* bcc Ta: r2SCAN ratio of the second-largest to the largest principal plasma energy 1, flat-surface absorptance averaged over the solar spectrum 32 %, daylight transmittance at a film thickness of 10 nm 48 %, plasmonic figure of merit −ε′/ε″ at 633 nm 0.76, reflectance at 633 nm 56 %, reflectivity difference ΔR between polarisations at λ = 633 nm 0 points
* Ba2 C6 N1 (P-3m1): r2SCAN ratio of the second-largest to the largest principal plasma energy 1, flat-surface absorptance averaged over the solar spectrum 63 %, daylight transmittance at a film thickness of 200 nm 4 %, plasmonic figure of merit −ε′/ε″ at 555 nm 0.00, reflectance at 555 nm 12 %, reflectivity difference ΔR between polarisations at λ = 555 nm 1 points